Calculated properties

Compound  Space group  Functional  Result
AlGaS2Te  Imm2, #44  DFT (PBEsol)  volume of the conventional unit cell (20 atoms) 499.6 Å³; volume per atom 24.98 Å³
CoSi2TiZr  F222, #22  SevenNet-l3i5 (machine-learned potential)  volume of the conventional unit cell (20 atoms) 306.0 Å³
AlHO3Sr2  I4mm, #107  DFT (PBEsol)  volume of the conventional unit cell 178.8 Å³; number of atoms in the cell 14
Co3Fe8O16  P2/m, #10  r2SCAN+U  volume of the conventional unit cell 290.2 Å³; number of atoms in the cell 27
AlGa2N2Sb  Cm, #8  HSE06 hybrid DFT  volume of the conventional unit cell (Z = 2) 183.0 Å³; volume per atom 15.25 Å³
Bi3InS6  Cmc2_1, #36  r2SCAN+rVV10  volume of the conventional unit cell 1008 Å³; number of formula units Z 4; volume per atom 25.20 Å³
BiC2Pb3Sc8  Amm2, #38  r2SCAN meta-GGA  volume of the conventional unit cell (Z = 2) 606.6 Å³; volume per atom 21.66 Å³
CrCs2Pt2S4  Cmcm, #63  DFT (PBE)  volume of the conventional unit cell 1021 Å³; number of formula units Z 4; volume per atom 28.36 Å³
α-Be17Ti2  -  r2SCAN+rVV10  volume of the conventional unit cell (hexagonal axes, 57 atoms) 498.2 Å³
NaCaNi2Ti8N12  Pmma  r2SCAN meta-GGA  volume of the conventional unit cell (48 atoms) 511.7 Å³
Be4Bi3P4SbSn4  P1, #1  DFT (PBEsol)  volume of the conventional unit cell 383.0 Å³; number of formula units Z 1
AlCu2InS2Se2  P1, #1  DFT-LDA  volume of the conventional unit cell 163.8 Å³; number of formula units Z 1; volume per atom 20.47 Å³
NbPt3S8  P-3m1  HSE06+D3(BJ)  volume of the conventional unit cell 218.1 Å³; number of formula units Z 1; volume per atom 18.18 Å³
SSe2Sn3  Fmmm, #69  DFT (PBEsol)  volume of the conventional unit cell (Z = 4) 613.0 Å³
Cs2PSbSn2  P3m1, #156  HSE06 hybrid DFT  volume of the conventional unit cell (6 atoms) 225.9 Å³
BaPtSn3  I4mm, #107  DFT (PBEsol)  volume of the conventional unit cell (10 atoms) 264.2 Å³
HfSnO4  Cmmm  DFT (PBE)  volume of the conventional unit cell (Z = 2) 152.3 Å³
Ag2As2Ba  I4/mmm, #139  PET-OMat-S (machine-learned potential)  volume of the conventional unit cell (10 atoms) 241.2 Å³; volume per atom 24.12 Å³
Ir3V  P6_3/mmc, #194  DFT (PBEsol)  volume of the conventional unit cell 108.9 Å³; number of formula units Z 2
As2Fr4Zn  R-3m, #166  HISS+SOC  volume of the conventional unit cell (hexagonal axes, 21 atoms) 1001 Å³
TaW3SSe7  P3m1  r2SCAN+D3(BJ)  volume of the conventional unit cell (Z = 1) 246.8 Å³
Co2Fe2Ni  R3m, #160  r2SCAN meta-GGA  volume of the conventional unit cell (hexagonal axes) 168.0 Å³; number of atoms in the cell 15
SSeSn3Te  C2, #5  optB88-vdW  volume of the conventional unit cell 364.6 Å³; number of atoms in the cell 12
Cs6AgAuS2  P-6m2  TM  volume of the conventional unit cell (Z = 1) 494.7 Å³; volume per atom 49.47 Å³